{"formula": "monoclinic hafnium oxide", "case": "yttrium substituting for hafnium complexed with carbon substituting for oxygen", "xc": "r2SCAN meta-GGA", "transition level above valence band (+3/+2) [eV]": 1.79, "transition level above valence band (+2/0) [eV]": 2.30, "transition level above valence band (0/-2) [eV]": 2.55, "transition level above valence band (-2/-3) [eV]": 2.92}
{"formula": "CsHgScBr6", "sg": "P312", "xc": "r2SCAN+rVV10", "distance to the next valence band [eV]": 0.00}